Computed values

HISS+SOC gives Hg_Zn× in tetragonal ZnHg₂CdTe₄ (No. 115) (32-atom cell) a calculated largest Eg near the Fermi energy of 0.672 eV and a calculated HOMO-LUMO gap of 0.672 eV.

DD-RSH-CAM gives V_Mg× in hexagonal Mg₂Ba₂Sb₂O (No. 194) (42-atom cell) (remark: doubtful: the moment doesn't fit the electron count, so bands are partly filled on this k-mesh) a calculated largest Eg near the Fermi energy of 0.790 eV, a calculated HOMO-LUMO gap of 0.000 eV, a net magnetic moment of the simulation cell (spin only) of 1 μB and a largest single-site spin moment (m_max) of 0.099 μB.

HSE12s gives Se_S (site 2 of 3) in monoclinic CaPS₃ (No. 14) (1 in 24) a calculated largest Eg near the Fermi energy of 4.262 eV and a calculated HOMO-LUMO gap of 4.262 eV.

PBEsol+D3(BJ) gives Te_I in orthorhombic CsH₂I (No. 59) (1 in 8) a calculated largest Eg near the Fermi energy of 3.152 eV and a calculated HOMO-LUMO gap of 0.084 eV.